Calculated properties

interface of In0.3125Al0.6875As with CdS0.5Se0.5 (substrate: InP(110)) by HSE06+SOC (remark: this method failed a lab check: barrier for electrons) → CBO (CdS0.5Se0.5 − In0.3125Al0.6875As) -0.777 eV
In0.375Al0.5Ga0.125As/AlAs0.3125Sb0.6875 on InP(001) by HSE06+SOC → CBO (AlAs0.3125Sb0.6875 − In0.375Al0.5Ga0.125As) 0.388 eV, VBO (In0.375Al0.5Ga0.125As − AlAs0.3125Sb0.6875) -0.440 eV, calculated band gap Eg of In0.375Al0.5Ga0.125As 1.375 eV, calculated band gap Eg of AlAs0.3125Sb0.6875 1.324 eV
interface of β-Al0.75Ga1.25O3 with β-Al1.5In0.25Ga0.25O3 (substrate: β-Ga2O3(010)) by a dielectric-dependent hybrid+SOC → CBO (β-Al1.5In0.25Ga0.25O3 − β-Al0.75Ga1.25O3) 0.198 eV, calculated band gap Eg of β-Al0.75Ga1.25O3 5.781 eV, calculated band gap Eg of β-Al1.5In0.25Ga0.25O3 6.176 eV
interface of PbSnO3 with LaScO3 (substrate: KNbO3(001)) by a dielectric-dependent hybrid+SOC (remark: this method failed a lab check: barrier for electrons) → CBO (LaScO3 − PbSnO3) 2.638 eV